DyHgGa (space group P63mc, hexagonal) | r2SCAN, harmonic | ratio of the lowest phonon gap's upper edge to its lower (1 if there is no gap) by r2SCAN: 1.22 | zero-point energy by r2SCAN: 20.5 meV per atom | vibrational entropy at 298 K by r2SCAN: 130.5 J/(mol K)
Sc2Fe3Co (space group R-3m) | r2SCAN, harmonic | ratio of the lowest phonon gap's upper edge to its lower (1 if there is no gap) by r2SCAN: 1 | zero-point energy by r2SCAN: 39.1 meV per atom | vibrational entropy at 298 K by r2SCAN: 159.6 J/(mol K)
FeCo2Pd3 (space group P4/mmm, tetragonal) | r2SCAN, harmonic | ratio of the lowest phonon gap's upper edge to its lower (1 if there is no gap) by r2SCAN: 1 | zero-point energy by r2SCAN: 32.5 meV per atom | vibrational entropy at 298 K by r2SCAN: 189.6 J/(mol K)
Ti4GaC2 (space group Cmcm, orthorhombic) | r2SCAN, harmonic | ratio of the lowest phonon gap's upper edge to its lower (1 if there is no gap) by r2SCAN: 1.31 | zero-point energy by r2SCAN: 62.5 meV per atom | vibrational entropy at 298 K by r2SCAN: 133.0 J/(mol K)
Li4Ca3O5 (space group R-3m) | r2SCAN, harmonic | ratio of the lowest phonon gap's upper edge to its lower (1 if there is no gap) by r2SCAN: 1 | zero-point energy by r2SCAN: 66.7 meV per atom | vibrational entropy at 298 K by r2SCAN: 196 J/(mol K) | harmonic heat capacity per volume at 298 K by r2SCAN: 2.92 MJ/(m³·K)
BaMgPt2O6 (space group P-31m, trigonal) | r2SCAN, harmonic | ratio of the lowest phonon gap's upper edge to its lower (1 if there is no gap) by r2SCAN: 1.04 | zero-point energy by r2SCAN: 68.7 meV per atom | vibrational entropy at 298 K by r2SCAN: 197 J/(mol K)
Ag2Zn2ThSiO4(AsO4)2 (space group I41/acd, tetragonal) | r2SCAN, harmonic | ratio of the lowest phonon gap's upper edge to its lower (1 if there is no gap) by r2SCAN: 1.08 | zero-point energy by r2SCAN: 66.9 meV per atom | vibrational entropy at 298 K by r2SCAN: 444 J/(mol K)
L12 CoNi3 (space group Pm-3m) | r2SCAN, harmonic | ratio of the lowest phonon gap's upper edge to its lower (1 if there is no gap) by r2SCAN: 1 | zero-point energy by r2SCAN: 38.0 meV per atom | vibrational entropy at 298 K by r2SCAN: 109.2 J/(mol K)